{"formula": "VNICl3", "sg": "P-1", "xc": "r²SCAN+rVV10", "volume of the unit cell (Z = 2) [Å³]": 308.5, "volume per atom [Å³]": 25.71}
{"formula": "BaMg2Bi2", "sg": "I4/mmm", "xc": "r²SCAN+rVV10", "volume of the unit cell [Å³]": 320.5, "number of formula units Z": 2}
{"formula": "Al2CS", "sg": "P3m1", "xc": "LDA", "volume of the unit cell [Å³]": 59.46, "number of formula units Z": 1}
{"formula": "Sc2Ru3Al2", "sg": "C2/m", "xc": "r2SCAN", "volume of the unit cell (Z = 2) [Å³]": 218.5, "volume per atom [Å³]": 15.61}
{"formula": "Na4AsBr", "sg": "I4/mmm", "xc": "SCAN", "volume of the unit cell (Z = 2) [Å³]": 336.9}
{"formula": "TaTiMo2", "sg": "P2/m", "xc": "PBEsol", "volume of the unit cell (Z = 1) [Å³]": 63.66}
{"formula": "Pt2HgTe3", "sg": "P-3m1", "xc": "PBEsol", "volume of the unit cell (Z = 2) [Å³]": 290.5}
{"formula": "Si3As4", "sg": "P-43m", "xc": "r²SCAN+rVV10", "volume of the unit cell (7 atoms) [Å³]": 149.7, "volume per atom [Å³]": 21.39}
{"formula": "monoclinic InSe", "sg": "C2/m", "xc": "SevenNet-l3i5+D3(BJ) (machine-learned potential)", "volume of the unit cell [Å³]": 210.6, "number of atoms in the cell": 8}
{"formula": "LaScAgZn", "sg": "F-43m", "xc": "r2SCAN", "volume of the unit cell (16 atoms) [Å³]": 376.5}
{"formula": "chalcopyrite MgGeAs2", "xc": "MS1", "volume of the unit cell [Å³]": 399.9, "number of atoms in the cell": 16}
{"formula": "Cs2PtC2", "sg": "P-3m1", "xc": "r²SCAN+rVV10", "volume of the unit cell (5 atoms) [Å³]": 143.1, "volume per atom [Å³]": 28.62}
{"formula": "Rb2LiFeF6", "sg": "Fm-3m", "xc": "r²SCAN+U", "volume of the unit cell [Å³]": 551.6, "number of atoms in the cell": 40, "volume per atom [Å³]": 13.79}
{"formula": "ordered Hf0.75Zr0.25O2", "sg": "P-42m", "xc": "PBE", "volume of the unit cell (12 atoms) [Å³]": 136.6}
{"formula": "CoNi3", "sg": "I4/mmm", "xc": "GAM", "volume of the unit cell (8 atoms) [Å³]": 88.09, "volume per atom [Å³]": 11.01}
{"formula": "NbV", "sg": "Pm-3m", "xc": "WC", "volume of the unit cell [Å³]": 30.66, "number of formula units Z": 1}
{"formula": "Ta3Se2", "sg": "Aem2", "xc": "r²SCAN+rVV10", "volume of the unit cell (Z = 8) [Å³]": 791.2}
{"formula": "SeS5", "sg": "C2", "xc": "MACE-MPA-0+D3(BJ) (machine-learned potential)", "remark": "doubtful: it relaxed to a cell whose proportions differ from the given one's by over 8%", "volume of the unit cell (12 atoms) [Å³]": 328.7}
{"formula": "Li2HgHfF8", "sg": "I-4", "xc": "r2SCAN", "volume of the unit cell (24 atoms) [Å³]": 278.6}
{"formula": "Ba2La4CuPtO10", "sg": "Cmmm", "xc": "r²SCAN+U", "volume of the unit cell [Å³]": 558.7, "number of atoms in the cell": 36}
{"formula": "Fe3Si", "sg": "Fm-3m", "xc": "PBE", "volume of the unit cell (16 atoms) [Å³]": 175.7}
{"formula": "TiSnO4", "sg": "I-4m2", "xc": "r2SCAN", "volume of the unit cell (12 atoms) [Å³]": 151.4}
{"formula": "CuSn2O3", "sg": "P21/c", "xc": "r²SCAN+rVV10", "volume of the unit cell (Z = 12) [Å³]": 1017}
{"formula": "MoFeGa", "sg": "P-62m", "xc": "r2SCAN", "volume of the unit cell [Å³]": 123.0, "number of formula units Z": 3}
{"formula": "CsMgBr3", "sg": "R-3m", "xc": "PBEsol+D3(BJ)", "volume of the unit cell (hexagonal axes) [Å³]": 1337, "number of atoms in the cell": 45, "volume per atom [Å³]": 29.71}
{"formula": "InGa3Sb4", "sg": "I-42m", "xc": "r²SCAN+rVV10", "volume of the unit cell (16 atoms) [Å³]": 478.1, "volume per atom [Å³]": 29.88}
{"formula": "ordered Zr0.5Ti1.5B", "sg": "P-1", "xc": "PET-MAD-S 1.6 (machine-learned potential)", "volume of the unit cell (12 atoms) [Å³]": 170.4}
{"formula": "Na2Ni3O5", "sg": "C2/m", "xc": "r²SCAN+U+rVV10", "volume of the unit cell (Z = 2) [Å³]": 192.4}
{"formula": "PrRu3B2", "sg": "P6/mmm", "xc": "r2SCAN", "volume of the unit cell [Å³]": 81.00, "number of atoms in the cell": 6}
{"formula": "Co5Pt6Si", "sg": "P4/mmm", "xc": "r2SCAN", "volume of the unit cell (12 atoms) [Å³]": 161.6}
{"formula": "Y3ScCu4Ge2Si2", "sg": "Cmc21", "xc": "r²SCAN+rVV10", "volume of the unit cell [Å³]": 849.1, "number of atoms in the cell": 48, "volume per atom [Å³]": 17.69}
{"formula": "BaAl3Si", "sg": "I4mm", "xc": "PET-MAD-S 1.6 (machine-learned potential)", "volume of the unit cell [Å³]": 222.8, "number of formula units Z": 2}